Simulation summary

formula, symmetry, system, functional, result
NiF₃, R3̄, -, r²SCAN+U fit to orders, spin-wave bandwidth (total-energy mapping method) 38 meV; Weiss temperature θ from a fit to spin-configuration energies 98 K; spin-wave stiffness D from energy mapping 141 meV Å²
CrAlSi, P3212, no spin, r²SCAN, heat of formation -0.1 eV/atom